## RhNi3CaC (P6/mmm)
r2SCAN results
unit cell volume: 151.2 Å³
number of formula units Z: 2
volume per atom: 12.60 Å³

## Au4MnGa (Cmmm)
r2SCAN results
unit cell volume (12 atoms): 201.0 Å³

## alpha-LaS2 (P21/c)
PBEsol results
unit cell volume (Z = 4): 266.5 Å³
volume per atom: 22.21 Å³

## gray As (R-3m)
PBE results
unit cell volume (hexagonal axes, 6 atoms): 135.6 Å³

## fluorite-type BaCl2
LDA results
unit cell volume: 364.1 Å³
number of formula units Z: 4
volume per atom: 30.34 Å³

## Al3PtTi2 (Cmmm)
PBEsol results
unit cell volume: 181.5 Å³
number of formula units Z: 2
volume per atom: 15.13 Å³

## GaIn2Zr (I4/mmm)
HSE06 results
unit cell volume: 164.9 Å³
number of atoms in the cell: 8

## La2TiRuO6 (P4/mmm)
PBEsol results
unit cell volume: 120.3 Å³
number of atoms in the cell: 10
volume per atom: 12.03 Å³

## YTlTe4 (I4/mcm)
r2SCAN+rVV10 results
unit cell volume (24 atoms): 794.4 Å³
volume per atom: 33.10 Å³

## SrSnBr4 (P2/m)
LDA results
unit cell volume: 188.5 Å³
number of atoms in the cell: 6

## Hf5Si3B (P6_3/mcm)
r2SCAN results
unit cell volume (18 atoms): 300.6 Å³

## Fe2GaN (P21)
PET-OMat-S (machine-learned potential) results
unit cell volume: 88.30 Å³
number of atoms in the cell: 8

## NbTiRuC (P-6m2)
optB88-vdW results
unit cell volume (8 atoms): 106.9 Å³

## CuHgTlTe3 (Cm)
r2SCAN results
unit cell volume (Z = 2): 392.9 Å³

## SiGe (I-4m2)
PBE results
unit cell volume: 69.03 Å³
number of formula units Z: 2
volume per atom: 17.26 Å³

## VZn2Ga (P4/mmm)
LDA results
unit cell volume: 52.29 Å³
number of formula units Z: 1

## Sb2O3 (Ama2)
PBE results
unit cell volume: 448.4 Å³
number of atoms in the cell: 20

## TaNaS3 (R3c)
r2SCAN results
unit cell volume (hexagonal axes): 639.7 Å³
number of atoms in the cell: 30

## Ir4SrSi3 (P4/mmm)
r2SCAN results
unit cell volume (8 atoms): 132.6 Å³

## AuS (P63mc)
PBE results
unit cell volume (Z = 2): 90.65 Å³

## RbAuSe (Cmcm)
PET-OMat-S (machine-learned potential) results
remark: doubtful: it relaxed to a cell whose proportions differ from the given one's by over 8%
unit cell volume (12 atoms): 430.2 Å³
volume per atom: 35.85 Å³

## Al8Pd2NiCoFe4 (P3m1)
r2SCAN+rVV10 results
unit cell volume: 219.2 Å³
number of atoms in the cell: 16

## MgGeO3 (R-3c)
PET-MAD-S 1.6 (machine-learned potential) results
unit cell volume (hexagonal axes): 326.2 Å³
number of atoms in the cell: 30
volume per atom: 10.87 Å³

## SnMg4SiO8 (F-43m)
MACE-MPA-0 (machine-learned potential) results
unit cell volume (56 atoms): 605.2 Å³
volume per atom: 10.81 Å³

## CoSmSb2 (P4/nmm)
r2SCAN results
unit cell volume (8 atoms): 191.5 Å³

## NaBaP3O9 (P212121)
PBE+D3 results
unit cell volume: 790.2 Å³
number of atoms in the cell: 56

## CaRb2F2I2 (I4/mmm)
PBEsol+D3 results
unit cell volume (14 atoms): 386.7 Å³
volume per atom: 27.62 Å³

## chalcopyrite ZnSiAs2 (I-42d)
r2SCAN+rVV10 results
unit cell volume: 339.7 Å³
number of formula units Z: 4
volume per atom: 21.23 Å³

## LuLaSe3 (Pnma)
r2SCAN results
unit cell volume: 550.2 Å³
number of formula units Z: 4

## GeSiO4 (P21/c)
MACE-MPA-0 (machine-learned potential) results
unit cell volume: 106.4 Å³
number of atoms in the cell: 12

## TlPN2 (Fd-3m)
PBEsol results
unit cell volume (32 atoms): 419.3 Å³

## PdNaCsP2 (Cmcm)
r2SCAN+rVV10 results
unit cell volume (20 atoms): 543.8 Å³
volume per atom: 27.19 Å³